Computed values

When CuMg2InS4 (copper magnesium indium sulfide) (I-42m) is calculated with r2SCAN, the elastic stiffness C11 is 82.6 GPa, the elastic stiffness C12 is 57.8 GPa, the elastic stiffness C13 is 56.3 GPa, the elastic stiffness C33 is 83.7 GPa, the elastic stiffness C44 is 33.5 GPa and the elastic stiffness C66 is 35.0 GPa.
When La3Fe2Ga9 (Immm) is calculated with r2SCAN, the elastic stiffness C11 is 158 GPa, the elastic stiffness C12 is 51.3 GPa, the elastic stiffness C13 is 48.1 GPa, the elastic stiffness C22 is 98.1 GPa, the elastic stiffness C23 is 52.0 GPa and the elastic stiffness C33 is 131 GPa.